First-principles data

CaScInCl<sub>6</sub> [No. 163] by r2SCAN+rVV10 shifted to the HSE06 gap -> long-wavelength refractive index 1.83, optical permittivity ε<sub>opt</sub> 3.35, 589 nm refractive index 1.89, optical birefringence (λ → ∞) 0.002, 589 nm birefringence 0.007, V-number 19
monoclinic Ca<sub>3</sub>SiO<sub>5</sub> [No. 8] by r2SCAN shifted to the HSE06 gap -> long-wavelength refractive index 1.73, optical permittivity ε<sub>opt</sub> 3.00, 589 nm refractive index 1.75, optical birefringence (λ → ∞) 0.008, 589 nm birefringence 0.008, V-number 51; vs experiment: Ca3SiO5 (alite): refractive index = 1.718 (at 589 nm); Ca3SiO5 (phase not stated): size of the birefringence = 0.009
C<sub>2</sub>HAg<sub>2</sub>ClN<sub>2</sub>S<sub>2</sub> [No. 14] by r2SCAN+rVV10 shifted to the HSE06 gap -> long-wavelength refractive index 2.10, optical permittivity ε<sub>opt</sub> 4.40, 589 nm refractive index 2.19, optical birefringence (λ → ∞) 0.259, 589 nm birefringence 0.299, V-number 14
ZnSbO<sub>2</sub>Cl [No. 11] by r2SCAN+rVV10 shifted to the HSE06 gap -> long-wavelength refractive index 2.10, optical permittivity ε<sub>opt</sub> 4.41, 589 nm refractive index 2.16, optical birefringence (λ → ∞) 0.116, 589 nm birefringence 0.129, V-number 25